Simulation summary

At the DFT-r2SCAN level, the (100) face of CaGeSiO5 [C2/c] (O-terminated, with O and CaGeSiO beneath) shows a filled surface states above valence top of 0.37 eV, an empty surface states below conduction bottom of 0.67 eV and a tensile surface stress averaged over directions of 2.7 N/m.
At the DFT-r2SCAN level, the (101) face of Al4CON2 [I-42m] (terminated by half a layer of O, with Al beneath) shows a filled surface states above valence top of 0.31 eV, an empty surface states below conduction bottom of 0.91 eV and a tensile surface stress averaged over directions of -2.3 N/m.
According to r2SCAN+U, the (010) face of NiVO3 [P-1] (O-terminated, with Ni beneath) has a filled surface states above valence top of 0.11 eV and a tensile surface stress averaged over directions of -0.5 N/m.
According to r2SCAN+U, the (110) face of MnSb2O4 [P42/mbc] (O-terminated, with Sb and O beneath) has a filled surface states above valence top of 0.44 eV and a tensile surface stress averaged over directions of 0.3 N/m.
According to r2SCAN+U, the (100) surface of BaVAs2O8 [P21/c] (ending in O over O, O and BaAs) has a filled surface states above valence top of 0.49 eV and a tensile surface stress averaged over directions of -0.4 N/m.
According to DFT-r2SCAN, the (130) face of BiCuSF2 [Cmcm] (S-terminated, with Bi beneath) has a filled surface states above valence top of 0.20 eV and a tensile surface stress averaged over directions of 0.2 N/m.
At the DFT-r2SCAN level, the (01-12) face of calcite-type scandium borate (terminated by half a layer of BO, with O beneath) shows a filled surface states above valence top of 0.46 eV and a tensile surface stress averaged over directions of 1.0 N/m.
According to r2SCAN+rVV10, the (21-34) face of ordered BaSe0.5S0.5 [R-3m] (Ba2SeS-terminated, with Ba2SeS beneath) has a filled surface states above valence top of 0.22 eV and a tensile surface stress averaged over directions of 0.4 N/m.
According to DFT-r2SCAN, the (100) face of EuMoO4F [P21/c] (O-terminated, with half a layer of O, Mo, O and O beneath) has a filled surface states above valence top of 0.51 eV and a tensile surface stress averaged over directions of 0.9 N/m.
At the r2SCAN+U level, the (10-4) face of CaFeF5 [P21/c] (terminated by half a layer of F, with half a layer of CaFeF, half a layer of F and 2 F beneath) shows a filled surface states above valence top of 0.44 eV, an empty surface states below conduction bottom of 0.53 eV and a tensile surface stress averaged over directions of 0.4 N/m.
At the DFT-r2SCAN level, the (11-20) face of magnesium sulphide [R3m] (MgS-terminated, with MgS beneath) shows a filled surface states above valence top of 0.14 eV and a tensile surface stress averaged over directions of 0.1 N/m.
According to DFT-r2SCAN, the (100) face of La2Ti2SiO9 [C2/m] (O-terminated, with La beneath) has a filled surface states above valence top of 0.23 eV and a tensile surface stress averaged over directions of 1.2 N/m.
At the DFT-r2SCAN level, the (101) face of PbAlO(BO3) [Pnma] (O-terminated, with B, Pb, 2 O, Pb and O beneath) shows a filled surface states above valence top of 1.44 eV and a tensile surface stress averaged over directions of 0.5 N/m.
According to DFT-r2SCAN, the (10-11) surface of Li2ZrF6 [P-31m] (ending in F over F) has a filled surface states above valence top of 0.44 eV and a tensile surface stress averaged over directions of 0.4 N/m.
According to DFT-r2SCAN, the (103) face of Ba2Mn2OSe2F2 [I4/mmm] (terminated by half a layer of MnO, with Se beneath) has a filled surface states above valence top of 0.20 eV and a tensile surface stress averaged over directions of 1.0 N/m.
According to DFT-r2SCAN, the (11-20) face of ordered Ga0.5Al0.5F3 [R-3] (terminated by 2 F, with F beneath) has a filled surface states above valence top of 2.05 eV and a tensile surface stress averaged over directions of -0.2 N/m.